Computed values

Q: What does DFT-r2SCAN give for orthorhombic Nb1 Pd1 Pt6 (space group Fmmm)?
A: The average Nb Bader charge is 1.72 e, the average Pd Bader charge is -0.03 e and the average Pt Bader charge is -0.28 e.

Task: estimate the r2SCAN+U result for monoclinic Co3 Ni1 O16 P4 (space group Pm).
Answer: Ni-site V_zz -2.35 ×10²¹ V/m², asymmetry parameter of the electric field gradient at Ni 0.13, absolute value of the nuclear quadrupole coupling constant of nickel 9.20 MHz and highest NQR transition frequency for Ni 4.61 MHz

Q: What does r2SCAN+rVV10 give for rhombohedral Ac2 Rb1 S6 U1 (space group R3)?
A: The ΔE_hull is 115 meV/atom, the E_coh is 5.30 eV atom⁻¹, the density is 5.15 g/cc and the heat of formation with spin-orbit effects included is -2.014 eV atom⁻¹.

Task: estimate the r2SCAN+rVV10 result for orthorhombic Au2 Cs2 S4 Sn1 (space group Fddd).
Answer: effective hole mass along the crystallographic c axis 2.0 m_0, hole mass along the a-axis 2.0 m_0 and hole effective mass along b 4.0 m_0

Q: What does r2SCAN+rVV10 give for triclinic Pr2(C2O4)3·6H2O (space group P-1)?
A: The single-crystal elastic constant C45 is -4.2 GPa, the single-crystal elastic constant C46 is -2.5 GPa and the single-crystal elastic constant C56 is 3.6 GPa.

Q: What does DFT-r2SCAN give for tetragonal Mo5 Nb1 Ta4 (space group P4/mmm)?
A: The ε′(633 nm) is -3.1 and the imaginary part of the dielectric function at 633 nm is 17.

Task: estimate the DFT-r2SCAN result for orthorhombic Ba1 F11 Ta2 (space group Ibam).
Answer: absolute value of the nuclear quadrupole coupling constant of tantalum 2057 MHz and highest NQR transition frequency for Ta 412 MHz

Q: What does DFT-r2SCAN give for Na2LiMnH6 (space group Fm-3m)?
A: The absolute value of the nuclear quadrupole coupling constant of lithium is 0.0050 MHz, the highest NQR transition frequency for Li is 0.0025 MHz, the Mn-site V_zz is 13.7 ×10²¹ V/m², the asymmetry parameter of the electric field gradient at Mn is 0.00, the absolute value of the nuclear quadrupole coupling constant of manganese is 109 MHz and the highest NQR transition frequency for Mn is 32.8 MHz.

Task: estimate the r2SCAN+rVV10 result for orthorhombic Ge1 La3 Te2 (space group Immm).
Answer: shear modulus G 33.6 GPa, elastic modulus (E) 84.8 GPa, Poisson coefficient 0.26, density 6.27 g/cc, bulk modulus −V(∂P/∂V) 59.5 GPa and elastic anisotropy (universal index) 1.8

Q: What does DFT-r2SCAN give for Ge2Sn4SiC (space group Amm2)?
A: The wavenumber of the lowest-lying optical phonon at the Brillouin zone centre (negative if imaginary) is 47.64 cm^-1.

Q: What does DFT-r2SCAN give for hexagonal Cu3 Hf3 Ni2 (space group P-62m)?
A: The Fermi-level DOS including spin-orbit effects is 0.54 per eV per atom and the cohesive energy per atom with spin-orbit coupling (SOC) is 5.14 eV atom⁻¹.

Task: estimate the r2SCAN+rVV10 result for Pm-3m NdCd(110) on P-3m1 CaCd2As2(0001) (remark: this method failed a lab check: work of separation).
Answer: work of separation W_sep 1.57 J/m2

Q: What does r2SCAN+U and HSE06 give for tetragonal Cl1 Mo1 O5 P1 Rb1 (space group P4/nmm)?
A: The frequency of the most intense IR-active phonon is 988 cm^-1, the maximum IR mode intensity is 4272 km/mol, the total intensity of the IR-active modes is 7315 km/mol and the maximum polar-mode LO frequency ω_LO is 1170 cm^-1.

Task: estimate the PBEsol+DMFT result for hexagonal C2 Mn3 Zn1 (space group P63/mmc).
Answer: largest lasting magnetic moment of any d shell in the paramagnetic regime 1.485 Bohr magnetons and maximum short-time (τ = 0) d-shell moment 2.328 Bohr magnetons

Task: estimate the HSE06 + SOC result for electrons in Li2Nb4O11 (space group C2/c).
Answer: (S²σ/τ)_max at T = 300 K 15 ×10¹⁰ W/(m K² s) and (S²σ/τ)_max at T = 600 K 21 ×10¹⁰ W/(m K² s)

Task: estimate the r2SCAN + SOC result for electrons in TlIn3F10 (space group Pmma).
Answer: S (300 K, doping 1e+18 cm⁻³) -537 μV K⁻¹, S (300 K, doping 1e+19 cm⁻³) -340 μV K⁻¹, S (300 K, doping 1e+20 cm⁻³) -159 μV K⁻¹ and S (300 K, doping 1e+21 cm⁻³) -35 μV K⁻¹

Task: estimate the DFT-r2SCAN result for orthorhombic Cu1 Ge1 Rh1 S4 (space group Imma) (300 K).
Answer: cubic anharmonicity of the forces at classical thermal amplitudes as a percentage of the harmonic term 15, 100 × τ_4ph⁻¹/τ_total⁻¹ for heat-carrying modes 7 and coherence contribution to lattice thermal conductivity in percent 2

Q: What does HSE06+D3(BJ) give for HfZrPtSe3STe2 (space group Cm) (remark: doubtful: it includes the strain energy of another functional's geometry)?
A: The ΔH_mix relative to Hf2PtSe3STe2 (Cm) and Zr2PtSe3STe2 (Cm) is -2.700 meV/atom.

Q: What does r2SCAN with HSE06 band edges give for a Ga contact on F-terminated diamond(001) (remark: this method failed its lab check)?
A: The hole Schottky barrier is 3.89 eV.

Task: estimate the DFT-r2SCAN result for orthorhombic Ba1 O4 Si1 Sr1 (space group P212121).
Answer: rms displacement of Ba along the a axis at 298 K 0.085 Å, b-axis RMS displacement of Ba at 298 K 0.078 Å, root mean square atomic displacement (Ba, ∥ c, 298 K) 0.089 Å, rms displacement of Sr along the a axis at 298 K 0.088 Å, b-axis RMS displacement of Sr at 298 K 0.077 Å and root mean square atomic displacement (Sr, ∥ c, 298 K) 0.079 Å

Task: estimate the DFT-r2SCAN result for trigonal Hg2 Mg1 Te3 (space group P3m1).
Answer: density 6.408 g/cc, mean nearest-neighbor separation 2.823 Å, lattice parameter a 4.632 Å, c lattice constant 11.27 Å and ⟨d_NN⟩ (Hg site, 4-fold coordination) 2.843 Å

Task: estimate the DFT-r2SCAN result for the (31-42) face of rhombohedral B6 Ga1 O18 Sc1 Sr6 (space group R-3) (outermost layer SrO (out of Sr2B3O4), subsurface half a plane of O, half a plane of O, SrB3O3 (out of Sr2B3O4) and SrO, from the bulk band edges).
Answer: VBM depth below vacuum 5.92 eV

Q: What does r2SCAN+rVV10 give for orthorhombic Hg1 Mg1 Se2 (space group Pmn21) (300 K)?
A: The lattice contribution to the thermal conductivity along a within one grain of size 100 nm is 1.3 W/m·K, the lattice contribution to the thermal conductivity along b within one grain of size 100 nm is 0.44 W/m·K and the c-axis lattice thermal conductivity of a single 100 nm grain is 1.1 W/m·K.

Q: What does DFT-r2SCAN give for monoclinic Pd1 Pt3 Sb2 (space group C2/m)?
A: The imaginary part of the dielectric constant due to interband transitions at 0.5 eV is 94, the imaginary part of the dielectric constant due to interband transitions at 0.75 eV is 59, the imaginary part of the dielectric constant due to interband transitions at 1 eV is 41, the imaginary part of the dielectric constant due to interband transitions at 1.25 eV is 34, the imaginary part of the dielectric constant due to interband transitions at 1.5 eV is 29 and the imaginary part of the dielectric constant due to interband transitions at 2 eV is 20.

Task: estimate the DFT-r2SCAN result for rhombohedral Ge1 In2 S1 (space group R-3m) (with the lattice vectors of In2SiS).
Answer: DOS within ~0.2 eV of E_F 0.375 states/eV per atom and avg. Fermi velocity v_F 8.343 10⁵ m/s

Task: estimate the DFT-r2SCAN result for rhombohedral Pd8 Sr3 Y1 (space group R3m).
Answer: ρλ product along the least favorable axis 23.0 ×10⁻¹⁶ Ω m²

Q: What does r2SCAN+D3(BJ)-ATM give for neutral V_Pt in hexagonal Pt3 Ti2 Zr3 (space group P63/mcm) (supercell of 32 atoms)?
A: The DOS within ~0.4 eV of E_F is 0.976 states/eV per atom.

Task: estimate the r2SCAN+rVV10 result for tetragonal Sb1 Y2 (space group I4/mmm).
Answer: average Y Bader charge 1.11 e and average Sb Bader charge -2.21 e

Q: What does DFT-r2SCAN give for Ni3Ir2Ga3 (space group Cmmm)?
A: The average Ni Bader charge is -0.01 e, the average Ir Bader charge is -0.96 e and the average Ga Bader charge is 0.65 e.

Task: estimate the DFT-r2SCAN result for the (11-20) face of rhombohedral Ag6 F12 Sb1 (space group R-3) (outermost layer AgF, subsurface AgF and 2 F).
Answer: outward relaxation of surface F atoms relative to the slab center -0.22 Å and outward relaxation of surface Ag atoms relative to the slab center -1.14 Å

Task: estimate the DFT-r2SCAN result for orthorhombic Mo1 Rh1 V6 (space group Cmmm).
Answer: minimum V–Mo interatomic distance 2.56 Å, NN V–V separation 2.58 Å and minimum V–Rh interatomic distance 2.61 Å

Q: What does DFT-HSE06 give for a sheet of CaGe2As2 (space group R-3m) (1 layer) (remark: doubtful: it includes the strain energy of another functional's geometry)?
A: The ΔE_f is -0.37 eV atom⁻¹.